Computed values

[DFT-PBE] Ho3NbO7 (Cm) (remark: 4f levels left out): computed smallest valence-to-conduction band separation at the same k-point = 2.85 eV
[r2SCANh] PbLaO₂Cl (P4/nmm): computed smallest valence-to-conduction band separation at the same k-point = 3.83 eV, theoretical density = 6.81 g cm⁻³, formation energy ΔEcp relative to the most competing phases = 23 meV per atom
[hybrid DFT (HSE06)] PdCl₂ (Pnnm): computed smallest valence-to-conduction band separation at the same k-point = 2.71 eV
[hybrid DFT (HSE06)] LiAgPdI₆ (P312): computed smallest valence-to-conduction band separation at the same k-point = 0.77 eV